ScNi4Ga2 [Fmmm]
functional: DFT (r2SCAN)
position of the reflectivity dip: 460 nm
R_min at the reflectivity dip: 43 %

TaMo3Ga2C2 [P3m1]
functional: DFT (r2SCAN)
position of the reflectivity dip: 530 nm
R_min at the reflectivity dip: 44 %

Zr5TaRu4 [P4/mmm]
functional: DFT (r2SCAN)
position of the reflectivity dip: 400 nm
R_min at the reflectivity dip: 49 %

ScMgAg3 [Cmcm]
functional: DFT (r2SCAN)
position of the reflectivity dip: 410 nm
R_min at the reflectivity dip: 41 %

Y3Mg3Pt2Cu [P-62m]
functional: DFT (r2SCAN)
position of the reflectivity dip: 420 nm
R_min at the reflectivity dip: 45 %

Hf2Rh4Pt2B [I4/mmm]
functional: DFT (r2SCAN)
position of the reflectivity dip: 580 nm
R_min at the reflectivity dip: 49 %

ScZr4Zn5 [P4/mmm]
functional: DFT (r2SCAN)
position of the reflectivity dip: 440 nm
R_min at the reflectivity dip: 49 %

Hf2CoCu [Fm-3m]
functional: DFT (r2SCAN)
position of the reflectivity dip: 390 nm
R_min at the reflectivity dip: 40 %

Sr2NiIrAl4 [Amm2]
functional: DFT (r2SCAN)
position of the reflectivity dip: 440 nm
R_min at the reflectivity dip: 37 %

Sc2HfCu4Ge4 [Immm]
functional: DFT (r2SCAN)
position of the reflectivity dip: 730 nm
R_min at the reflectivity dip: 47 %

LaPd2Zn [R-3m]
functional: DFT (r2SCAN)
position of the reflectivity dip: 520 nm
R_min at the reflectivity dip: 41 %

CaPdCuGe2 [I-4m2]
functional: DFT (r2SCAN)
position of the reflectivity dip: 500 nm
R_min at the reflectivity dip: 33 %